Computed values

In the lab, CaSO4(H2O)0.5 (alloy, α-hemihydrate, C2) shows a density of 2.757 g/cm³. With DFT (r2SCAN), we obtain for β-Ca2(SO4)2·H2O a calculated density of 2.68 g/cc.

With DFT (r2SCAN), we obtain for cubic MgCu2Sn (Fm-3m) a calculated density of 7.063 g/cc, an average distance from each atom to its closest neighbor of 2.742 Å, an a-axis length of 6.333 Å and a mean distance between the tin site and the 8 closest atoms of 2.742 Å.

With DFT (r2SCAN), we obtain for V5O6 (Fddd) a calculated density of 5.23 g/cc, a signed distance to the hull of all other phases (positive above) of 18 meV per atom, a cohesive energy (E_coh) of 6.12 eV/atom and a DOS at EF of 0.27 per eV per atom.

With DFT (r2SCAN), we obtain for rhombohedral BaCaZr2O6 (R3) a calculated density of 5.36 g/cc, a signed distance to the hull of all other phases (positive above) of 42 meV per atom and a cohesive energy (E_coh) of 6.81 eV/atom.

With DFT (r2SCAN), we obtain for La4PdAl (P21/m) a calculated density of 6.46 g/cc.

Calculations on Mg2FeCo5As2 (P4/mbm) with DFT (r2SCAN) yield a calculated density of 6.84 g/cc, a signed distance to the hull of all other phases (positive above) of 328 meV per atom, a cohesive energy (E_coh) of 3.75 eV/atom and a DOS at EF of 0.35 per eV per atom.

Calculations on amorphous Ta48Bi29Ge12La11 oxide with r²SCAN+rVV10 (remark: a learned potential made the glass) yield a mass density (ρ) of 7.665 g/cc, a Young's modulus (Y) of 75.398 GPa, an average cation CN of 5.770, a mean bond length ⟨d⟩ of 2.138 Å and a formation energy E_f of -2.587 eV/atom.

With r²SCAN+U, we obtain for BaCoF6 (R-3m) a calculated density of 4.75 g/cc and a signed distance to the hull of all other phases (positive above) of -88 meV per atom.

Calculations on orthorhombic LaCuSn2 (Cmcm) with DFT (r2SCAN) yield a calculated density of 7.47 g/cc.

Calculations on monoclinic Se4O7 (P21) with r²SCAN+rVV10 yield a calculated density of 4.28 g/cc and a cohesive energy (E_coh) of 3.44 eV/atom.

With r²SCAN+U, we obtain for BaCu(AsO4)F (P212121) a calculated density of 5.38 g/cc and a signed distance to the hull of all other phases (positive above) of -13 meV per atom.

With r²SCAN+U, we obtain for monoclinic CoWO3(CO3) (P21/c) a calculated density of 6.08 g/cc and a signed distance to the hull of all other phases (positive above) of 40 meV per atom.

With DFT (r2SCAN), we obtain for Pd3B2 (R-3c) a calculated density of 9.506 g/cc, an average distance from each atom to its closest neighbor of 2.128 Å, an a-axis length of 5.668 Å, a c lattice constant of 12.84 Å and an average distance between Pd and its 4 nearest neighbours of 2.180 Å.

Calculations on amorphous Ga-Mg-O (cation ratio Ga:Mg = 95:5) with r²SCAN+rVV10 (remark: a learned potential made the glass) yield a mass density (ρ) of 5.14 g/cc.

Calculations on CaFe2TeO6 (Cmc21) with r²SCAN+U yield a calculated density of 4.87 g/cc.

With DFT (r2SCAN), we obtain for orthorhombic TiFe5 (Cmmm) a calculated density of 7.44 g/cc.

Calculations on orthorhombic CsAuHg (Pnma) with DFT (r2SCAN) yield a calculated density of 7.54 g/cc, a signed distance to the hull of all other phases (positive above) of 54 meV per atom and a cohesive energy (E_coh) of 1.79 eV/atom.

Calculations on cubic NbV2Mo (F-43m) with DFT (r2SCAN) yield a calculated density of 8.044 g/cc, an average distance from each atom to its closest neighbor of 2.691 Å, an a-axis length of 6.215 Å and a mean distance between the vanadium site and the 8 closest atoms of 2.691 Å.

With DFT (r2SCAN), we obtain for cubic AuZnAl (F-43m) a calculated density of 8.85 g/cc, a signed distance to the hull of all other phases (positive above) of 36 meV per atom, a cohesive energy (E_coh) of 3.14 eV/atom and a DOS at EF of 0.33 per eV per atom.

Calculations on tetragonal NaBa3SrSiS4 (I-4) with DFT (r2SCAN) yield a calculated density of 3.71 g/cc, a signed distance to the hull of all other phases (positive above) of 44 meV per atom and a cohesive energy (E_coh) of 4.47 eV/atom.

With DFT (r2SCAN), we obtain for orthorhombic HgIn2Te2 (Ibam) a calculated density of 6.64 g/cc, a signed distance to the hull of all other phases (positive above) of 278 meV per atom, a cohesive energy (E_coh) of 2.07 eV/atom and a DOS at EF of 0.16 per eV per atom.

With r²SCAN+rVV10, we obtain for amorphous lanthanum aluminum zirconium tantalum oxide (La0.6Al0.21Zr0.1Ta0.09O1.64) (remark: a learned potential made the glass) a mass density (ρ) of 5.948 g/cc, a Young's modulus (Y) of 97.693 GPa, an average cation CN of 6.198, a mean bond length ⟨d⟩ of 2.306 Å and a formation energy E_f of -3.593 eV/atom.

With r²SCAN+rVV10, we obtain for amorphous silicon germanium boron lanthanum oxide (Si0.65Ge0.15B0.11La0.09O1.9) (remark: a learned potential made the glass) a mass density (ρ) of 2.83 g/cc.

Calculations on tetragonal Sc2Mg3Ru (P4/mmm) with r²SCAN+rVV10 yield a calculated density of 3.51 g/cc, a signed distance to the hull of all other phases (positive above) of -2 meV per atom, a cohesive energy (E_coh) of 3.71 eV/atom and a DOS at EF of 0.41 per eV per atom.

Calculations on trigonal Li6ThZr2N6 (P-31m) with DFT (r2SCAN) yield a calculated density of 5.41 g/cc and a cohesive energy (E_coh) of 4.94 eV/atom.

Calculations on tetragonal La2AuZn4Si3 (P-4m2) with DFT (r2SCAN) yield a calculated density of 7.18 g/cc.